First-principles data

YAu2Sn in I4/mmm
functional: r2SCAN+SOC
conventional cell volume: 170.5 Å³
number of atoms in the cell: 8